Calculated properties

SiO2 in P6222 was studied in hybrid DFT (HSE06), where its cell volume V (Z = 3) equals 123.1 Å³ and its volume per atom equals 13.68 Å³.

Within DFT (r2SCAN), NaSe in No. 194 is found to have a cell volume V (8 atoms) of 202.2 Å³.

Within DFT (r2SCAN), Zr$_{2}$V$_{2}$GeSi in No. 99 is found to have a cell volume V of 99.51 Å³ and a number of formula units Z of 1.

NbCo4Al in F-43m was studied in DFT (LDA), where its cell volume V (Z = 4) equals 275.2 Å³.

Within RPBE, CuSeO$_{4}$ in No. 63 is found to have a cell volume V of 316.5 Å³ and a number of formula units Z of 4.

NaMoO$_{2}$ in No. 194 was studied in r²SCAN+U, where its cell volume V equals 188.6 Å³, its number of atoms in the cell equals 16 and its volume per atom equals 11.79 Å³.

Within r²SCAN+D4, NdB in No. 63 is found to have a cell volume V of 164.7 Å³, a number of atoms in the cell of 8 and a volume per atom of 20.59 Å³.

Within PET-OMat-S (machine-learned potential), ZnGa$_{2}$S$_{2}$Te$_{2}$ in No. 1 is found to have a cell volume V (7 atoms) of 186.0 Å³.

Within EAM (force field), Fe$_{3}$Pt$_{2}$Ni$_{5}$ in No. 156 is found to have a cell volume V (Z = 1) of 117.1 Å³.

Within DFT (PBEsol), Pd$_{2}$SiGe in No. 26 is found to have a cell volume V of 121.6 Å³, a number of atoms in the cell of 8 and a volume per atom of 15.20 Å³.

Within DFT (PBEsol), KMgBi in P4/nmm is found to have a cell volume V (Z = 2) of 198.0 Å³ and a volume per atom of 33.00 Å³.

hcp Fe was studied in DFT (LDA), where its cell volume V (2 atoms) equals 19.09 Å³ and its volume per atom equals 9.543 Å³.